When orthorhombic Mn1 O2 Sr1 in Pnma is calculated with r2SCAN+U, the largest atomic moment is 4.06 μB, the magnetisation is 0.00 T and the lead of parallel spins over the best other order is -81 meV per magnetic atom.